Simulation summary

Formula & Symmetry & Theory & Result \\
\hline
SnCdTl2Te4 & No. 121 & r2SCAN+rVV10 & density of states effective mass for electrons 0.51 mₑ; effective density of states in the conduction band at 300 K 9.3e+18 per cm³; energy offset of the second conduction band from the first 1.48 eV; hole effective mass mp* 0.41 mₑ; hole DOS effective mass 0.49 mₑ; effective DOS Nv (T = 300 K) 8.6e+18 per cm³ \\
RaGd2CoO5 & Immm & r2SCAN+U & density of states effective mass for electrons 0.84 mₑ; effective density of states in the conduction band at 300 K 1.9e+19 per cm³; splitting between the lowest CB and the next like-spin CB 0.35 eV; hole effective mass mp* 5.7 mₑ; hole DOS effective mass 8.7 mₑ; effective DOS Nv (T = 300 K) 6.4e+20 per cm³ \\
In5Y3S12 & No. 11 & DFT (r2SCAN) & density of states effective mass for electrons 1.4 mₑ; effective density of states in the conduction band at 300 K 4.2e+19 per cm³; energy offset of the second conduction band from the first 0.02 eV; hole effective mass mp* 3.0 mₑ; hole DOS effective mass 5.4 mₑ; effective DOS Nv (T = 300 K) 3.1e+20 per cm³ \\
Sr2VO7P & No. 8 & DFT (r2SCAN) & density of states effective mass for electrons 16 mₑ; effective density of states in the conduction band at 300 K 1.6e+21 per cm³; energy offset of the second conduction band from the first 0.00 eV; hole effective mass mp* 9.1 mₑ; hole DOS effective mass 7.7 mₑ; effective DOS Nv (T = 300 K) 5.4e+20 per cm³ \\
Y3ONS2 & No. 12 & DFT (r2SCAN) & density of states effective mass for electrons 1.7 mₑ; effective density of states in the conduction band at 300 K 5.7e+19 per cm³; energy offset of the second conduction band from the first 0.24 eV; hole effective mass mp* 1.2 mₑ; hole DOS effective mass 2.1 mₑ; effective DOS Nv (T = 300 K) 7.6e+19 per cm³ \\
MnSn3Br6Cl2 & C2/m & r2SCAN+U+rVV10 & density of states effective mass for electrons 0.53 mₑ; effective density of states in the conduction band at 300 K 9.6e+18 per cm³; splitting between the lowest CB and the next like-spin CB 0.09 eV; hole effective mass mp* 0.91 mₑ; hole DOS effective mass 1.5 mₑ; effective DOS Nv (T = 300 K) 4.6e+19 per cm³ \\
PaTbGe2O8 & No. 119 & DFT (r2SCAN) & density of states effective mass for electrons 30 mₑ; effective density of states in the conduction band at 300 K 4.1e+21 per cm³; energy offset of the second conduction band from the first 0.00 eV; hole effective mass mp* 1.8 mₑ; hole DOS effective mass 10 mₑ; effective DOS Nv (T = 300 K) 8.1e+20 per cm³ \\
KTP-type KGaPO4F & - & DFT (r2SCAN) & density of states effective mass for electrons 0.49 mₑ; effective density of states in the conduction band at 300 K 8.6e+18 per cm³; energy offset of the second conduction band from the first 0.84 eV; hole effective mass mp* 24 mₑ; hole DOS effective mass 15 mₑ; effective DOS Nv (T = 300 K) 1.4e+21 per cm³ \\
C8H22I6N2 & No. 2 & r2SCAN+rVV10 & density of states effective mass for electrons 7.1 mₑ; effective density of states in the conduction band at 300 K 4.8e+20 per cm³; energy offset of the second conduction band from the first 1.02 eV; hole effective mass mp* 3.3 mₑ; hole DOS effective mass 6.0 mₑ; effective DOS Nv (T = 300 K) 3.7e+20 per cm³ \\
UNaRb2Te4 & No. 10 & r2SCAN+rVV10 & density of states effective mass for electrons 6.9 mₑ; effective density of states in the conduction band at 300 K 4.6e+20 per cm³; splitting between the lowest CB and the next like-spin CB 0.05 eV; hole effective mass mp* 2.3 mₑ; hole DOS effective mass 3.3 mₑ; effective DOS Nv (T = 300 K) 1.5e+20 per cm³ \\
NpAg2CaCl8 & No. 10 & r2SCAN+rVV10 & density of states effective mass for electrons 23 mₑ; effective density of states in the conduction band at 300 K 2.8e+21 per cm³; splitting between the lowest CB and the next like-spin CB 0.04 eV; hole effective mass mp* 2.3 mₑ; hole DOS effective mass 4.1 mₑ; effective DOS Nv (T = 300 K) 2.1e+20 per cm³ \\
Na2NiInF7 & Pnma & r2SCAN+U & density of states effective mass for electrons 0.59 mₑ; effective density of states in the conduction band at 300 K 1.1e+19 per cm³; splitting between the lowest CB and the next like-spin CB 0.85 eV; hole effective mass mp* 7.3 mₑ; hole DOS effective mass 8.7 mₑ; effective DOS Nv (T = 300 K) 6.5e+20 per cm³ \\